KGeBr3 (No. 161) by r2SCAN+rVV10 => static dielectric constant 11.3
SnCoV (No. 216), on the lattice of NbCoSn by GGA-PBEsol => maximum atom-resolved spin moment 0.000 μ_B